Simulation summary

* trigonal RbMgScCl6 [#163], at 300 K: r²SCAN+rVV10 median vg of heat-carrying phonons along the direction of lowest κ 1.1 km/s, median lifetime of heat-carrying phonons along the direction of lowest thermal conductivity 3.5 ps
* orthorhombic Bi2CoO3(SO4) [#57]: r²SCAN+U+rVV10 mean-field critical temperature 71 K, Curie-Weiss temperature θCW -98 K, spin-wave bandwidth 9.8 meV, speed of the fastest magnons 3.5 km/s